Calculated properties

SrHfTeO6 in P-31c by r2SCAN → hafnium 5d occupation number per atom 1.6, centroid of the occupied Hf 5d PDOS (E_VBM = 0) -2.72 eV, tellurium 5s occupation number per atom 0.7, centroid of the occupied Te 5s PDOS (E_VBM = 0) -8.56 eV, tellurium 5p occupation number per atom 1.2, centroid of the occupied Te 5p PDOS (E_VBM = 0) -4.79 eV
Co2NiSn in No. 123, on the lattice of Pd2NiSn by LDA → magnetic moment 0.56 μB per atom
V3Se in No. 223 by HSE03 → lowest optical phonon frequency at Γ (imaginary shown as negative) 156.4 cm⁻¹
(001)-oriented CsLiZnO2 surface in No. 119 by r2SCAN+rVV10 (remark: may be polar) → surface energy σ 1.60 J/m2
C12H10ClNO2Ru in No. 2 by HSE06 → computed Eg 3.49 eV
C7H4O2ClF in No. 2 by r2SCAN+rVV10 → electric field gradient Vzz at Cl 36.7 ×10²¹ V/m², EFG asymmetry (Cl) 0.23, modulus of the chlorine nuclear quadrupole coupling e²Qq/h 72.5 MHz, max. NQR freq. (Cl) 36.6 MHz, electric field gradient Vzz at F 27.2 ×10²¹ V/m², EFG asymmetry (F) 0.22
Y2Cr3Sn5 in No. 51 by r2SCAN → magnetic moment 0.00 μB per atom
Mn2V3Te8 in C2/m by r2SCAN+rVV10 → ρ × λ (worst axis) 66.4 ×10⁻¹⁶ Ω m², charge-current spin polarization Pj 5 %
Pt3Ni in No. 47 by PBEsol → electronic DOS in a window of about ±0.2 eV centered on the Fermi energy 1.798 states/eV per atom, average Fermi velocity 2.744 10⁵ m/s, electron spin polarization in an energy window around EF -22.46 %, maximum local spin moment 0.575 μB
β-iron disilicide by PBE0 → formation energy per atom -0.09 eV per atom [lab value: formation enthalpy = -81.17 kJ/mol (beta-lebanite)]
LaRuPN in No. 129, 99Ru Mössbauer effect by r2SCAN → Ru Mössbauer isomer shift with respect to ruthenium metal -0.35 mm/s, Ru Mössbauer quadrupole coupling constant e²qQ 0.27 mm/s, electric field gradient Vzz at Ru 3.53 ×10²¹ V/m², EFG asymmetry (Ru) 0.00
Ag2MgSbS4 in No. 82 by HSE06 → magnitude of the largest S magnetic moment within atomic spheres 0.15 μB
Te2SeO7 in No. 31 by r2SCAN+rVV10 → frequency of the highest phonon mode 933 cm⁻¹, ωLO,max at Γ 933 cm⁻¹, arithmetic mean of the phonon frequencies 369 cm⁻¹, first-moment Debye temperature 707 K, largest phonon band gap 87 cm⁻¹, phonon zero-point energy EZP 68.6 meV/atom
AgCu2O4 in No. 74 by AM05 → electronic DOS in a window of about ±0.4 eV centered on the Fermi energy 0.459 states/eV per atom
AuSb2O6 in P21/c by r2SCAN → magnetic moment 0.00 μB per atom
CaCd7Zn8Se8S8 in No. 1 by r2SCAN → mass density 4.80 g/cc, E_compound − E_competing phases 117 meV/atom, cohesive energy 2.88 eV per atom